First-principles data

FeCrWO6 (iron chromium tungsten oxide) [P4_2nm] (temperature: 300) was studied in Boltzmann equation in the hybrid HSE06 (remark: without scattering by spins), where its average lattice thermal conductivity at 300 K (HSE06) equals 7.96 W m⁻¹ K⁻¹, its lattice thermal conductivity along the least conductive direction at 300 K (BTE, HSE06) equals 7.48 W m⁻¹ K⁻¹ and its κ_L,max/κ_L,min at 300 K (HSE06, BTE) equals 1.10.
Within Boltzmann equation in the hybrid HSE06, delafossite copper gallium oxide [R-3m] (temperature: 300) is found to have an average lattice thermal conductivity at 300 K (HSE06) of 30.9 W m⁻¹ K⁻¹, a lattice thermal conductivity along the least conductive direction at 300 K (BTE, HSE06) of 24.20 W m⁻¹ K⁻¹, a κ_L,max/κ_L,min at 300 K (HSE06, BTE) of 1.83, an average phonon linewidth-to-frequency ratio at 300 K from the Boltzmann transport equation with HSE06 of 1.53 % and a coherence (tunnelling) conductivity normalised to total κ_L at 300 K (HSE06 + BTE) of 0.52 %.